Calculations on VMo3 [P4/mmm] with HSE12 yield a compression modulus of 279 GPa.

Calculations on Cu2ZnSnTe3Se [Cm] with HSE yield a calculated energy band gap of 0.4 eV.